At the PBEsol+DMFT level, ZrScRh10 in C2/m, no. 12 shows a highest long-lived on-site d-electron moment in the paramagnetic (PM) phase of 0.147 μ_B, a maximum instantaneous local moment of a d shell of 1.292 μ_B and a quasiparticle mass enhancement of 1.211.

According to r2SCAN meta-GGA, Sr2Ca2Zn3 in R-3m, no. 166 (remark: metallic, and in good metals electrons carry most of the heat) has a K/G of 1.59, a longitudinal elastic wave velocity (vl) of 3.55 km/s, a shear wave velocity of 2.07 km/s, a Debye sound velocity vD of 2.30 km/s, a Debye characteristic temperature of 219 K and a κ_min of 0.44 W/(m·K).

At the HSE06 hybrid DFT level, EuGaF6 in Fm-3m, no. 225 shows a computed energy band gap of 5.11 eV.

According to r2SCAN+rVV10, the Mössbauer hyperfine parameters of 119Sn in CsRbSn2Bi2 in P3m1, no. 156 has a site-averaged isomer shift δIS (CaSnO3 or SnO2 reference) of 2.48 mm/s.

According to r2SCAN+rVV10, C12H10AgN5O3 in P-1, no. 2 has a convex hull distance ΔE_hull of 388 meV/atom, a cohesive energy per atom of 4.91 eV/atom and a mass density of 2.09 g/cm³.

According to r2SCAN with HSE06 band edges, antisite zinc on the magnesium sublattice in MgZn7Se8 in F-43m, no. 216 (in the growth that favours it most) (remark: Its formation energy is below zero at every Fermi level, so either the crystal takes up this defect in bulk, or a competing phase that would limit it isn't listed) has an energy of formation for net charge +2 with the electron chemical potential at the VBM of 0.78 eV and an energy of formation for net charge 0 with the electron chemical potential at the VBM of -0.12 eV.

At the r2SCAN meta-GGA level, Sr3Si4 in P42/mnm, no. 136 shows a Si 3p orbital occupancy per atom of 3.4 and a centre of gravity of the occupied Si 3p states with respect to the top of the valence band of -2.50 eV.

At the HSE06 + SOC level, hole carriers in AuAlS2 in R-3m, no. 166 shows a Seebeck coefficient α for a doping density of 1e+18/cm³ at 900 K of 800 μV/K, a Seebeck coefficient α for a doping density of 1e+19/cm³ at 900 K of 602 μV/K, a Seebeck coefficient α for a doping density of 1e+20/cm³ at 900 K of 406 μV/K and a Seebeck coefficient α for a doping density of 1e+21/cm³ at 900 K of 221 μV/K.

At the r2SCAN meta-GGA level, BiAuOTe in P4/nmm, no. 129 shows an O quadrupolar coupling constant CQ (absolute value) of 0.986 MHz, a highest nuclear quadrupole resonance frequency of oxygen of 0.296 MHz, a main component Vzz of the EFG tensor at Te of 33.0 ×10²¹ V/m² and an EFG asymmetry (Te) of 0.00.

At the r2SCAN+rVV10 level, V2MoO8 in Pmn21 (no spin) shows a computed minimum direct band gap of 1.94 eV.

According to r2SCAN meta-GGA, Y2CuZn2 in Immm has an optical absorption per unit volume of a small spherical particle in water between 400 and 700 nm of 27 μm²/μm³ and an optical absorption per unit volume of a small spherical particle in water between 700 and 1350 nm of 5.1 μm²/μm³.

According to r2SCAN meta-GGA, Cr2Pd9Au in P4/mmm, no. 123 has an elastic stiffness C11 of 209 GPa, an elastic stiffness C12 of 151 GPa, an elastic stiffness C13 of 152 GPa, an elastic stiffness C33 of 208 GPa, an elastic stiffness C44 of 76.5 GPa and an elastic stiffness C66 of 80.5 GPa.